Simulation summary

* Al4GaP2Sb3 (#8), (010) surface, film 8.3 angstroms in thickness: DFT-r2SCAN surface IP 5.28 eV
* IrK3Rb2O6 (#12): r2SCAN shifted to the HSE06 gap refractive index (589 nm, 36° from c) 1.65, index of refraction at 32° to the b-axis for a wavelength of 589 nm 2.21, index of refraction at 46° to the a-axis for a wavelength of 589 nm 2.49
* MgCa3Te4 (#123), (111) surface, outermost layer a half layer of MgTe, subsurface CaTe, from the bulk band edges: DFT-HSE06 surface electron affinity χ 2.90 eV
* CdHg2S3 (#9), vacancy on the sulfur sublattice: the study of a defect in DD-RSH-CAM (with r2SCAN+rVV10's lattice and size correction) distance of the deepest anion-vacancy transition level from the closest band edge in DD-RSH-CAM 0.08 eV, donor level below the CBM (DD-RSH-CAM) 0.08 eV